Simulation summary

B4Be4PdPt (space group #47) by r2SCAN -> unit cell volume (Z = 1) 87.30 Å³
silver tetrathiophosphate (space group #31) by HSE06 -> unit cell volume 351.9 Å³, number of atoms in the cell 16, volume per atom 21.99 Å³